## cubic molybdenum diarsenide (MoAs2) in Pa-3, #205
MS0 results
remark: doubtful: it includes the strain energy of another functional's geometry
relative energy E_rel (reference: C2/m structure): 601.5 meV/atom